First-principles data

| crystal | symmetry | system | functional | remark | result |
|---|---|---|---|---|---|
| SrPdNiGa$_{5}$ | Imm2 | (010) surface plane, 17.8 Å film | PBEsol | - | density of states within about 0.2 eV of the Fermi level 0.413 states/eV per atom |
| LaTa4O12 | Im-3m | - | r2SCAN | - | colour CIELAB (L*) 43; colour CIELAB (a*) 1; colour CIELAB (b*) -4; colour CIELAB (C*) 4 |
| Ba$_{5}$Au$_{2}$O$_{8}$ | I4/mmm | at 300 K | r2SCAN | - | frequency below which heat is carried in 100 nm grains (50%) 66 cm-1; frequency below which heat is carried in 100 nm grains (90%) 348 cm-1 |
| MgHfIrGa | F-43m | - | HSE06 | without LO-TO splitting | top optical phonon 283 cm⁻¹ |